DFT results

When Zn5Pd6Mg [Cmmm] is calculated with r²SCAN, the avg. Bader charge (Mg) is 1.60 e, the avg. Bader charge (Pd) is -0.62 e and the avg. Bader charge (Zn) is 0.42 e.
When SnZr2C MAX phase is calculated with r²SCAN, the E_form is -0.88 eV atom⁻¹.
When SnPt2U2 [P4_2/mnm] is calculated with r²SCAN, the E_form is -0.83 eV atom⁻¹.
When a (11-20)-oriented surface of WCr2Ba3O9 [P6_3/mmc] is calculated with r²SCAN, the VBM depth below vacuum is 4.72 eV.
When Rb2AgNbSe4 [Fddd] is calculated with GW (G₀W₀@HSE06), the computed energy gap is 3.32 eV.
When ZnPt3Ta2 [P4/mmm] is calculated with r²SCAN, the bare Drude plasma energy is 5.66 eV, the minimum principal-axis bare plasma energy ħω_p,min is 5.47 eV, the lowest plasmon energy ħω_pl is 13.79 eV, the −Re(ε)/Im(ε) at a wavelength of 633 nm is 0.10, the fraction of incident sunlight absorbed by an opaque specimen is 37 % and the visible light transmission (VLT) through a 10 nm film is 18 %.
We ran r²SCAN on Ni12BaB6 [R-3m] and found that its first moment of the normalized barium partial phonon density of states is 111 1/cm, its first moment of the normalized nickel partial phonon density of states is 220 1/cm and its first moment of the normalized boron partial phonon density of states is 490 1/cm.
When the dilute limit of Sr doping in orthorhombic Ni2Si is calculated with r²SCAN (remark: it replaces Si; with a chemical potential of -1.27 eV for the replaced atom), the solution energy relative to the elemental solute is 3.33 eV.
We ran r2SCAN+U on Mg2CoWO6 [R3] and found that its E_form is -2.39 eV atom⁻¹.
When CoAgTe4 [P2/m] (at 1 GPa) is calculated with HISS (remark: without LO-TO splitting), the maximum zone-center phonon frequency (no LO-TO splitting) is 266 1/cm.
When AlYH6 [R-3m] is calculated with r²SCAN, the hydrogen electric field gradient (V_zz) is 0.72 ×10²¹ V/m², the η of the EFG at H is 0.73, the magnitude of C_Q(H) is 0.050 MHz and the highest pure quadrupole resonance frequency of hydrogen is 0.046 MHz.
When Ti5GaAl2 [I4/mmm] is calculated with r²SCAN, the ħω_p is 3.25 eV, the Fermi-surface rms average of v_F is 2.70 ×10⁵ m/s, the ρ_0λ product is 13.4 ×10⁻¹⁶ Ω m², the plasma frequency along the direction where it is lowest is 2.51 eV, the ω_p,max is 3.57 eV and the best-axis ρλ is 10.9 ×10⁻¹⁶ Ω m².
When GaInO2 [R-3m] is calculated with r²SCAN, the volume is 12.7 Å³ per atom.
When P-6m2 MoP(10-10) grown on Fm-3m PbSe(100) is calculated with r2SCAN+rVV10 (remark: this method failed a lab check: work of separation), the ideal work of separation (W_sep) is 0.89 J/m^2.
When indium diffusing interstitially in diamond-cubic C (+1 charge state) is calculated with HSE06 (remark: In r2SCAN a form with the displaced host atom further from the guest, or the host further rearranged, lies up to 0.6 eV below the lowest compact form; At the highest saddle the closed shell isn't the lowest electronic state; If the spin changes on the way, to 2 unpaired electrons, the barrier in r2SCAN could be as low as 4.68 eV; If the spin changes on the way, to 2 unpaired electrons, the barrier in HSE06 could be as low as 4.81 eV; r2SCAN's value in the smaller cell, where this and the later corrections are taken, differs from the larger cell's by 0.28 eV), the three-dimensional diffusion barrier is 4.89 eV.
When body-centered cubic Mg is calculated with r²SCAN, the average QTAIM atomic volume of Mg is 22.5 Å^3.